First-principles data

We ran r²SCAN on cubic AuLaZn2 (F-43m, no. 216) and found that its wavelength (dip in reflectance) is 420 nm and its reflectance (dip in reflectance) is 38 %.
When orthorhombic Hf2Ir5Pt (Pbam, no. 55) is calculated with r²SCAN, the wavelength (dip in reflectance) is 470 nm and the reflectance (dip in reflectance) is 44 %.
When cubic AgAuBi (F-43m, no. 216) is calculated with r²SCAN, the wavelength (dip in reflectance) is 730 nm and the reflectance (dip in reflectance) is 20 %.
When monoclinic SiTe5Y6 (C2/m, no. 12) is calculated with r2SCAN+rVV10, the wavelength (dip in reflectance) is 700 nm and the reflectance (dip in reflectance) is 18 %.
When orthorhombic FeMnTi (Imma, no. 74) is calculated with r²SCAN, the wavelength (dip in reflectance) is 400 nm and the reflectance (dip in reflectance) is 48 %.
We ran r²SCAN on tetragonal Pd2Si2Th (I4/mmm, no. 139) and found that its wavelength (dip in reflectance) is 700 nm and its reflectance (dip in reflectance) is 49 %.
We ran r²SCAN on Hf2Au3 (P4/nmm) and found that its wavelength (dip in reflectance) is 620 nm and its reflectance (dip in reflectance) is 46 %.
We ran r²SCAN on orthorhombic IrMo2Nb3 (Cmmm, no. 65) and found that its wavelength (dip in reflectance) is 400 nm and its reflectance (dip in reflectance) is 53 %.
We ran r²SCAN on tetragonal MgNSnY2 (P4/mmm, no. 123) and found that its wavelength (dip in reflectance) is 410 nm and its reflectance (dip in reflectance) is 38 %.
When cubic Au4InSr (F-43m, no. 216) is calculated with r²SCAN, the wavelength (dip in reflectance) is 390 nm and the reflectance (dip in reflectance) is 39 %.
When Zn2GaSiAs4 (I-42m) is calculated with r²SCAN, the wavelength (dip in reflectance) is 670 nm and the reflectance (dip in reflectance) is 17 %.
When orthorhombic Ba3Ni2Sn7 (Cmmm, no. 65) is calculated with r²SCAN, the wavelength (dip in reflectance) is 570 nm and the reflectance (dip in reflectance) is 49 %.